Calculated properties

Q: What does r2SCAN+rVV10 give for amorphous Hf66Si21Al13 oxynitride with 10% N (remark: a learned potential made the glass; this method failed its lab check; its conductivities tend to be low)?
A: The Allen-Feldman thermal conductivity (100 K) is 0.362 W/(m K), the Allen-Feldman thermal conductivity (150 K) is 0.503 W/(m K), the Allen-Feldman thermal conductivity (200 K) is 0.612 W/(m K), the Allen-Feldman thermal conductivity (250 K) is 0.693 W/(m K), the Allen-Feldman thermal conductivity (400 K) is 0.831 W/(m K) and the Allen-Feldman thermal conductivity (500 K) is 0.875 W/(m K).

Q: What does r2SCAN+rVV10 give for Al2O3–MgO glass (61.3 mol% Al2O3, 38.7 mol% MgO) (remark: a learned potential made the glass; this method failed its lab check; its conductivities tend to be low)?
A: The Allen-Feldman thermal conductivity (100 K) is 0.590 W/(m K), the Allen-Feldman thermal conductivity (150 K) is 0.928 W/(m K), the Allen-Feldman thermal conductivity (200 K) is 1.18 W/(m K), the Allen-Feldman thermal conductivity (250 K) is 1.36 W/(m K), the Allen-Feldman thermal conductivity (400 K) is 1.66 W/(m K) and the Allen-Feldman thermal conductivity (500 K) is 1.76 W/(m K).

Task: estimate the r2SCAN+rVV10 result for amorphous Sb29Ge10Se61 (remark: a learned potential made the glass; this method failed its lab check; its conductivities tend to be low).
Answer: Allen-Feldman thermal conductivity (100 K) 0.145 W/(m K), Allen-Feldman thermal conductivity (150 K) 0.154 W/(m K), Allen-Feldman thermal conductivity (200 K) 0.158 W/(m K), Allen-Feldman thermal conductivity (250 K) 0.160 W/(m K), Allen-Feldman thermal conductivity (400 K) 0.162 W/(m K) and Allen-Feldman thermal conductivity (500 K) 0.163 W/(m K)

Task: estimate the r2SCAN+rVV10 result for amorphous Ta57Bi43 oxide (remark: a learned potential made the glass; this method failed its lab check; its conductivities tend to be low).
Answer: Allen-Feldman thermal conductivity (600 K) 0.719 W/(m K)

Q: What does r2SCAN+rVV10 give for Al2O3–BaO glass (36.1 mol% Al2O3, 63.9 mol% BaO) (remark: a learned potential made the glass; this method failed its lab check; its conductivities tend to be low)?
A: The Allen-Feldman thermal conductivity (600 K) is 0.681 W/(m K).

Task: estimate the r2SCAN+rVV10 result for As36Se31S33 glass (at.%) (remark: a learned potential made the glass; this method failed its lab check; its conductivities tend to be low).
Answer: Allen-Feldman thermal conductivity (600 K) 0.157 W/(m K)

Q: What does r2SCAN+rVV10 give for amorphous Sn39In22Zn22Al17 oxide (remark: a learned potential made the glass; this method failed its lab check; its conductivities tend to be low)?
A: The Allen-Feldman thermal conductivity (600 K) is 0.889 W/(m K).

Task: estimate the r2SCAN+rVV10 result for As35Sb31Te13Se21 glass (at.%) (remark: a learned potential made the glass; this method failed its lab check; its conductivities tend to be low).
Answer: Allen-Feldman thermal conductivity (600 K) 0.155 W/(m K)

Task: estimate the r2SCAN+rVV10 result for Al2O3-La2O3 glass (molar ratio 78:22) (remark: a learned potential made the glass; this method failed its lab check; its conductivities tend to be low).
Answer: Allen-Feldman thermal conductivity (100 K) 0.434 W/(m K), Allen-Feldman thermal conductivity (150 K) 0.651 W/(m K), Allen-Feldman thermal conductivity (200 K) 0.814 W/(m K), Allen-Feldman thermal conductivity (250 K) 0.934 W/(m K), Allen-Feldman thermal conductivity (400 K) 1.13 W/(m K) and Allen-Feldman thermal conductivity (500 K) 1.20 W/(m K)

Q: What does r2SCAN+rVV10 give for amorphous In75Si19Sn6 oxide (remark: a learned potential made the glass; this method failed its lab check; its conductivities tend to be low)?
A: The Allen-Feldman thermal conductivity (100 K) is 0.410 W/(m K), the Allen-Feldman thermal conductivity (150 K) is 0.534 W/(m K), the Allen-Feldman thermal conductivity (200 K) is 0.617 W/(m K), the Allen-Feldman thermal conductivity (250 K) is 0.673 W/(m K), the Allen-Feldman thermal conductivity (400 K) is 0.761 W/(m K) and the Allen-Feldman thermal conductivity (500 K) is 0.787 W/(m K).

Task: estimate the r2SCAN+rVV10 result for ZrO2–TiO2–HfO2–Al2O3 glass (35.5 mol% ZrO2, 32.3 mol% TiO2, 24.7 mol% HfO2, 7.5 mol% Al2O3) (remark: a learned potential made the glass; this method failed its lab check; its conductivities tend to be low).
Answer: Allen-Feldman thermal conductivity (100 K) 0.430 W/(m K), Allen-Feldman thermal conductivity (150 K) 0.629 W/(m K), Allen-Feldman thermal conductivity (200 K) 0.781 W/(m K), Allen-Feldman thermal conductivity (250 K) 0.892 W/(m K), Allen-Feldman thermal conductivity (400 K) 1.08 W/(m K) and Allen-Feldman thermal conductivity (500 K) 1.13 W/(m K)

Q: What does r2SCAN+rVV10 give for Al2O3–SiO2–BaO glass (56.2 mol% Al2O3, 34.4 mol% SiO2, 9.4 mol% BaO) (remark: a learned potential made the glass; this method failed its lab check; its conductivities tend to be low)?
A: The Allen-Feldman thermal conductivity (600 K) is 1.36 W/(m K).

Q: What does r2SCAN+rVV10 give for C21H13N15Si51 glass (2.253 g/cc) (remark: a learned potential made the glass; this method failed its lab check; its conductivities tend to be low)?
A: The Allen-Feldman thermal conductivity (600 K) is 0.907 W/(m K).

Task: estimate the r2SCAN+rVV10 result for SiO2–La2O3–ZrO2–P2O5 glass (77.8 mol% SiO2, 7.2 mol% La2O3, 11.1 mol% ZrO2, 3.9 mol% P2O5) (remark: a learned potential made the glass; this method failed its lab check; its conductivities tend to be low).
Answer: Allen-Feldman thermal conductivity (100 K) 0.360 W/(m K), Allen-Feldman thermal conductivity (150 K) 0.481 W/(m K), Allen-Feldman thermal conductivity (200 K) 0.565 W/(m K), Allen-Feldman thermal conductivity (250 K) 0.626 W/(m K), Allen-Feldman thermal conductivity (400 K) 0.740 W/(m K) and Allen-Feldman thermal conductivity (500 K) 0.783 W/(m K)

Q: What does r2SCAN+rVV10 give for Al2O3–HfO2 glass (41.8 mol% Al2O3, 58.2 mol% HfO2) (remark: a learned potential made the glass; this method failed its lab check; its conductivities tend to be low)?
A: The Allen-Feldman thermal conductivity (100 K) is 0.382 W/(m K), the Allen-Feldman thermal conductivity (150 K) is 0.583 W/(m K), the Allen-Feldman thermal conductivity (200 K) is 0.747 W/(m K), the Allen-Feldman thermal conductivity (250 K) is 0.871 W/(m K), the Allen-Feldman thermal conductivity (400 K) is 1.08 W/(m K) and the Allen-Feldman thermal conductivity (500 K) is 1.15 W/(m K).

Q: What does r2SCAN+rVV10 give for HfO2–La2O3–SiO2 glass (84.6 mol% HfO2, 9.9 mol% La2O3, 5.5 mol% SiO2) (remark: a learned potential made the glass; this method failed its lab check; its conductivities tend to be low)?
A: The Allen-Feldman thermal conductivity (600 K) is 0.936 W/(m K).